Simulation summary

Crystal & Symmetry & Theory & Result \\
\hline
aluminum orthoniobate (AlNbO$_{4}$) & F$\bar{4}$3m & HSE & volume of the conventional unit cell 561.3 Å³; number of formula units Z 4 \\
Ir$_{4}$Ni$_{3}$Ag & P$\bar{4}$m2 & MACE-MPA-0 (machine-learned potential) & conventional cell volume (8 atoms) 108.9 Å³ \\
Ba$_{2}$FeH$_{6}$ & Fm$\bar{3}$m & TPSSh & cell volume V 473.3 Å³; number of formula units Z 4 \\
CsHg$_{4}$P$_{3}$ & Amm2 & r²SCAN & conventional cell volume (16 atoms) 484.2 Å³; volume per atom 30.26 Å³ \\
C$_{8}$H$_{18}$O$_{4}$S$_{4}$ & C2/c & r2SCAN+rVV10 & cell volume 1326 Å³; number of atoms in the cell 136 \\
Mn4GaPb3 & R3 & GGA-PBEsol & unit-cell volume (hexagonal axes, 24 atoms) 420.2 Å³ \\
rock-salt titanium(IV) carbide & Fm$\bar{3}$m & RPBE & unit cell volume 82.88 Å³; number of formula units Z 4 \\
Ag$_{2}$ZnF$_{4}$ & I4/mmm & r²SCAN & conventional cell volume 191.8 Å³; number of formula units Z 2 \\
Na$_{2}$CrFeO$_{4}$ & Imma & PBE+U & cell volume (Z = 4) 341.8 Å³; volume per atom 10.68 Å³ \\
4H-elemental silicon & - & PET-OMat-S (machine-learned potential) & unit cell volume 163.4 Å³; number of atoms in the cell 8 \\
CdZnSiGeAs$_{4}$ & I$\bar{4}$ & DFT-LDA & unit cell volume 359.8 Å³; number of formula units Z 2 \\
Ba$_{4}$NiP & P2/m & GGA-PBEsol & volume of the unit cell (Z = 1) 265.3 Å³ \\
RhPt$_{2}$Al$_{3}$ & P4/mmm & r2SCAN+SOC & unit cell volume 83.98 Å³; number of formula units Z 1 \\
TiTaSi$_{2}$ & Pmm2 & GGA-PBE & cell volume V 61.04 Å³; number of atoms in the cell 4 \\
Ca$_{4}$Mg & P$\bar{4}$2$_{1}$c & GGA-PBEsol & cell volume 380.2 Å³; number of formula units Z 2 \\
rock-salt scandium monoselenide & Fm$\bar{3}$m & MACE-MPA-0 (machine-learned potential) & unit-cell volume 162.7 Å³; number of atoms in the cell 8 \\
Ca$_{2}$Co$_{2}$O$_{5}$ & Pbam & r²SCAN & unit cell volume (Z = 2) 199.9 Å³; volume per atom 11.10 Å³ \\
TaRuAgCu & Pmmm & r2SCAN+rVV10 & conventional cell volume (4 atoms) 58.77 Å³ \\
Ca3AsBr3 & #221 & LAK & unit cell volume (7 atoms) 211.4 Å³ \\
LaWO$_{5}$ & P$\bar{1}$ & r2SCAN+rVV10 & cell volume 353.6 Å³; number of atoms in the cell 28 \\
Hg4SeTe3 & R3m & DFT-LDA & unit-cell volume (hexagonal axes) 778.7 Å³; number of atoms in the cell 24 \\
TiMoRuPt & Pmmm & r²SCAN & unit cell volume 59.48 Å³; number of atoms in the cell 4 \\
WRuAl$_{2}$ & Cmcm & HSE & unit-cell volume (16 atoms) 229.2 Å³ \\
burnt lime (CaO) & P4$_{2}$/mnm & r²SCAN & volume of the conventional unit cell (Z = 4) 146.5 Å³ \\